DFT results

formula; space group; functional; result
rhombohedral K3NaU3S8; No. 166; r2SCAN+rVV10; S 3p-band center vs. VBM (occupied states) -2.83 eV
orthorhombic Tl4SeI2; No. 55; r2SCAN+rVV10; I 5p-band center vs. VBM (occupied states) -2.12 eV
Cs7TaAs4; Pmn21; r2SCAN+rVV10; As 4p-band center vs. VBM (occupied states) -1.19 eV